DFT results

Sn$_{3}$InNaGe$_{2}$ [P2$_{1}$2$_{1}$2], temperature: 300 by derived from AMSET without the carriers' screening of phonons (r2SCAN's bands fitted to HSE06's, with spin-orbit coupling), and from the phonons' Boltzmann equation (r2SCAN) → peak dimensionless figure of merit for electron carriers at 300 K with the calculated phonon thermal conductivity κ$_{ph}$ 0.53